DFT results

Task: estimate the Meep, on r²SCAN result for Sc₂TaC₂ (space group C2/c, No. 15).
Answer: extinction ratio of the wire grid at 365 nm 21.3 dB and WGP transmission T (λ = 365 nm) 66 %

Q: What does Meep, on r²SCAN give for triiron silicide (space group Fm3̄m, No. 225)?
A: The extinction ratio of the wire grid at 365 nm is 26.2 dB and the WGP transmission T (λ = 365 nm) is 66 %.

Q: What does an index that was given by hand give for Pd₃Sn₂As (space group Cmc2₁, No. 36) (gap: HSE06, wavelength: 365, period: 100, width: 30, height: 150) (remark: with an index that was given by hand)?
A: The extinction ratio of the wire grid at 365 nm is 26.5 dB, the WGP transmission T (λ = 365 nm) is 66 %, the film n at 365 nm is 2.77 and the extinction coefficient κ of the film at a wavelength of 365 nm is 2.00.

Task: estimate the Meep, on PBEsol result for Pd₄Cu (space group I4/mmm, No. 139) (gap: HSE06, wavelength: 365, period: 100, width: 30, height: 150).
Answer: extinction ratio of the wire grid at 365 nm 23.0 dB and WGP transmission T (λ = 365 nm) 68 %

Task: estimate the Meep, on r²SCAN+rVV10 with the gap of G₀W₀@r²SCAN result for IrTe₃ (space group Pnnm, No. 58) (gap: G0W0, wavelength: 365, period: 100, width: 30, height: 150).
Answer: extinction ratio of the wire grid at 365 nm 41.4 dB and WGP transmission T (λ = 365 nm) 63 %

Q: What does Meep, on r²SCAN give for BiSc2O2 (space group I4/mmm)?
A: The extinction ratio of the wire grid at 365 nm is 23.3 dB and the WGP transmission T (λ = 365 nm) is 67 %.